DFT results

Formula, Space group, Case, Theory, Seebeck coefficient at 300 K (doping 1e+18 per cm³) [μV/K], Seebeck coefficient at 300 K (doping 1e+19 per cm³) [μV/K]
Sb₄Se₃, R3̄m, p-type carriers, HSE06 + spin-orbit coupling, 35, 34